Computed values

rVV10 run on ordered Hg₀.₇₅Zn₀.₂₅Se₀.₅Te₀.₅ (space group R3m) finished: unit-cell volume (hexagonal axes) = 778.5 Å³, number of atoms in the cell = 24
DFT (r2SCAN) run on NaBeAs (space group P6₃/mmc) finished: unit-cell volume = 112.0 Å³, number of formula units Z = 2
DFT (r2SCAN) run on LaFe₂Sn (space group P6₃/mmc) (remark: doubtful) finished: unit-cell volume = 177.3 Å³, number of formula units Z = 2
DFT (r2SCAN) run on Sc₂TiB₄N (space group R3m) finished: unit-cell volume (hexagonal axes) = 235.0 Å³, number of atoms in the cell = 24, volume per atom = 9.790 Å³
DFT (r2SCAN) run on La₂MgAl (space group Imm2) finished: unit-cell volume (8 atoms) = 229.4 Å³
DFT (LDA) run on half-Heusler TiCoAs (space group F-43m) finished: unit-cell volume (Z = 4) = 165.8 Å³, volume per atom = 13.82 Å³
HSE06+D3(BJ) run on Ta₃TeS (space group Cmcm) finished: unit-cell volume (20 atoms) = 379.7 Å³
PET-OMAD-S (machine-learned potential) run on ordered Mg₀.₂₅Zn₀.₇₅Se (space group P3m1) finished: unit-cell volume (8 atoms) = 186.2 Å³
DFT-PBEsol run on Ni₂GeSi (space group P2₁) finished: unit-cell volume = 95.29 Å³, number of formula units Z = 2
DFT (r2SCAN) run on half-Heusler MgAuSn (space group F-43m) finished: unit-cell volume (Z = 4) = 267.0 Å³
DFT (r2SCAN) run on PdBi2 (space group Pa-3) finished: unit-cell volume (Z = 4) = 310.8 Å³
HSEsol run on K₄₀Cu₈PtO₁₆Se₇ (space group I4/mmm) finished: unit-cell volume = 3803 Å³, number of formula units Z = 2